Calculated properties

Within r2SCAN meta-GGA, TiMoC2 (space group P21/c) is found to have a cell volume V of 162.6 Å³ and a number of atoms in the cell of 16.
Within DFT (PBEsol), Ba2AgAu4Sb3 (space group P-4m2) is found to have a cell volume V (10 atoms) of 250.6 Å³.
Within DFT (PBEsol), Mn6Ga2SnSi3 (space group No. 65) is found to have a cell volume V of 297.0 Å³ and a number of formula units Z of 2.
Within r2SCAN meta-GGA, RbAuH2 (space group P63/mmc) is found to have a cell volume V of 199.0 Å³ and a number of formula units Z of 2.
Within r2SCAN+U, CoSb2O6 (space group P-31m) is found to have a cell volume V of 104.7 Å³, a number of formula units Z of 1 and a volume per atom of 11.63 Å³.
Within r2SCAN meta-GGA, MnCuGe (space group No. 156) is found to have a cell volume V (Z = 3) of 145.3 Å³ and a volume per atom of 16.15 Å³.
Sc4AsTeSeS (space group No. 10) was studied in DFT (PBEsol), where its cell volume V (8 atoms) equals 161.1 Å³ and its volume per atom equals 20.14 Å³.
LiFePO4 (space group Pnma) was studied in DFT-LDA, where its cell volume V (Z = 4) equals 271.9 Å³.